DFT results

Pt/InP(001) contact | r2SCAN with HSE06 band edges (remark: this method failed a lab check: a barrier's change between two contacts on one III–V crystal; this method failed a lab check: a barrier's change between two nitrides or other such compounds on Si or Ge) | Φ_Bn: 0.43 eV | Φ_Bp: 0.90 eV [expt.: Pt on InP: Schottky barrier for electrons = 0.54 eV ((110) face, 300 K, n-type, chemically etched surface, C-V), Schottky barrier for holes = 0.91 eV ((100) face, p-type, in hydrogen atmosphere)]
monolayer ZrS3 on Ir(111) | r2SCAN+rVV10 with HSE06 band edges (remark: the sheet didn't stay whole; this method failed a lab check: a barrier's change between two contacts, against spectra) | Φ_Bn: 0.287 eV | Φ_Bp: 1.74 eV
monoclinic BaTi2O5(10-1) contacted by α-Al(110) | r2SCAN+rVV10 with HSE06 band edges (remark: this method failed a lab check: a barrier's change between two metals on one substrate) | Φ_Bn: 0.243 eV | Φ_Bp: 3.33 eV
Zr3Au/CdZnTe2(110) contact | r2SCAN with HSE06 band edges (remark: this method failed its lab check) | Φ_Bn: 0.53 eV | Φ_Bp: 0.94 eV
cubic La2Hf2O7(110) contacted by monoclinic Pt3Si(10-1) | r2SCAN+rVV10 with HSE06 band edges (remark: this method failed a lab check: a barrier's change between two metals on one substrate) | Φ_Bn: 2.04 eV | Φ_Bp: 3.86 eV
Bi(0001)/CdF2(110) (fluorite structure) interface | r2SCAN+rVV10 with HSE06 band edges | Φ_Bn: 1.04 eV
a-B0.9Si0.1O1.55/Ge7Sn heterojunction | r2SCAN with hybrid band edges (remark: a learned potential made the glass; this method failed its lab check) | CBO (insulator relative to the semiconductor): 4.95 eV | VBO (hole barrier): 5.682 eV
orthorhombic Cs2P3(111) contacted by fcc Cu(111) | r2SCAN+rVV10 with HSE06 band edges (remark: this method failed a lab check: a barrier's change between two metals on one substrate) | Φ_Bn: 0.752 eV | Φ_Bp: 0.637 eV
cubic Cu3TaS4(110) contacted by hexagonal ZrB2(10-11) | r2SCAN+rVV10 with HSE06 band edges (remark: this method failed a lab check: a barrier's change between two metals on one substrate) | Φ_Bn: 1.45 eV | Φ_Bp: 1.40 eV
Au(111)/ZnAl2O4(001) (spinel structure) interface | r2SCAN+rVV10 with HSE06 band edges | Φ_Bn: 3.20 eV
Zr2Ni on CdZnTe2(110) | r2SCAN with HSE06 band edges (remark: this method failed its lab check) | Φ_Bn: 0.49 eV | Φ_Bp: 0.99 eV
tetragonal HfO2(100) contacted by hexagonal Ti(0001), fit 4 | r2SCAN+rVV10 with HSE06 band edges (remark: this method failed a lab check: a barrier's change between two metals on one substrate) | Φ_Bn: 1.07 eV | Φ_Bp: 5.23 eV
I41md NbP(103) on C2/c Ta2O5(110) | r2SCAN+rVV10 with HSE06 band edges (remark: this method failed a lab check: a barrier's change between two metals on one substrate) | Φ_Bn: 1.71 eV | Φ_Bp: 2.98 eV
Pa-3 PdAs2(100) on F-43m GaP(100) | r2SCAN+rVV10 with HSE06 band edges (remark: this method failed a lab check: a barrier's change between two metals on one substrate) | Φ_Bn: 1.44 eV | Φ_Bp: 0.77 eV
rhombohedral RbSmS2(10-14) contacted by tetragonal NbP(103) | r2SCAN+rVV10 with HSE06 band edges (remark: this method failed a lab check: a barrier's change between two metals on one substrate; 4f levels left out) | Φ_Bn: 1.31 eV | Φ_Bp: 1.78 eV
RhSn2/GaN(0001) contact | r2SCAN with HSE06 band edges (remark: this method failed its lab check) | Φ_Bn: 0.65 eV | Φ_Bp: 2.51 eV
single-layer WSi2N4 in contact with Cu(100) | r2SCAN+rVV10 with HSE06 band edges (remark: this method failed a lab check: a barrier's change between two contacts, against spectra) | Φ_Bn: 0.691 eV | Φ_Bp: 2.00 eV
NiAs2/Si(001) contact | r2SCAN with HSE06 band edges (remark: this method failed its lab check) | Φ_Bn: 0.56 eV | Φ_Bp: 0.56 eV
Ni3Si on GaN(0001) | r2SCAN with HSE06 band edges (remark: this method failed its lab check) | Φ_Bn: 1.39 eV | Φ_Bp: 1.77 eV
P6422 TaSi2(0001) on P21 Te2O5(10-1) | r2SCAN+rVV10 with HSE06 band edges (remark: this method failed a lab check: a barrier's change between two metals on one substrate) | Φ_Bn: 0.06 eV | Φ_Bp: 3.27 eV
Ti/Ga2AsP(001) contact | r2SCAN with HSE06 band edges (remark: this method failed a lab check: a barrier's change between two contacts on one III–V crystal; this method failed a lab check: a barrier's change between two nitrides or other such compounds on Si or Ge) | Φ_Bn: 0.805 eV | Φ_Bp: 1.00 eV
tetragonal AlInAs2(001) [zincblende (100)] contacted by α-W(110) | r2SCAN+rVV10 with HSE06 band edges (remark: this method failed a lab check: a barrier's change between two metals on one substrate) | Φ_Bn: 0.65 eV | Φ_Bp: 0.74 eV
WSi2/GaSb(110) contact | r2SCAN with HSE06 band edges (remark: this method failed a lab check: a barrier's change between two contacts on one III–V crystal; this method failed a lab check: a barrier's change between two nitrides or other such compounds on Si or Ge) | Φ_Bn: 0.264 eV | Φ_Bp: 0.273 eV
wurtzite-derived Mg2PN3(100) contacted by B2 YAg(100) | r2SCAN+rVV10 with HSE06 band edges (remark: this method failed a lab check: a barrier's change between two metals on one substrate) | Φ_Bn: 2.26 eV | Φ_Bp: 2.89 eV
Co/3C-SiC(110) contact | r2SCAN with HSE06 band edges (remark: this method failed its lab check) | Φ_Bn: 0.63 eV | Φ_Bp: 1.59 eV [expt.: Co on SiC (3C): Schottky barrier for electrons = 0.73 eV (film, (100) face, grown on Si, C-V)]
InSe(0001) [P63/mmc] contacted by hexagonal Hf(0001) | r2SCAN+rVV10 with HSE06 band edges (remark: this method failed a lab check: a barrier's change between two metals on one substrate) | Φ_Bn: 0.542 eV | Φ_Bp: 0.580 eV
cubic BaF2(111) contacted by cubic TiC(100) | r2SCAN+rVV10 with HSE06 band edges (remark: this method failed a lab check: a barrier's change between two metals on one substrate) | Φ_Bn: 2.92 eV | Φ_Bp: 5.91 eV
PdCu3 on Si(111) | r2SCAN with HSE06 band edges (remark: this method failed its lab check) | Φ_Bn: 0.66 eV | Φ_Bp: 0.46 eV
Ti2AlN/BeTe(110) contact | r2SCAN with HSE06 band edges (remark: this method failed a lab check: a barrier's change between two contacts on one III–V crystal; this method failed a lab check: a barrier's change between two nitrides or other such compounds on Si or Ge) | Φ_Bn: 1.69 eV | Φ_Bp: 0.72 eV
ZrSi/ZnS(110) contact | r2SCAN with HSE06 band edges (remark: this method failed a lab check: a barrier's change between two contacts on one III–V crystal; this method failed a lab check: a barrier's change between two nitrides or other such compounds on Si or Ge) | Φ_Bn: 0.89 eV | Φ_Bp: 2.47 eV
perovskite KTaO3(110) contacted by orthorhombic Nb2B3(010) | r2SCAN+rVV10 with HSE06 band edges (remark: this method failed a lab check: a barrier's change between two metals on one substrate) | Φ_Bn: -0.0415 eV | Φ_Bp: 3.47 eV
ZrGe/4H-SiC(0001) contact | r2SCAN with HSE06 band edges (remark: this method failed its lab check) | Φ_Bn: 1.19 eV | Φ_Bp: 1.94 eV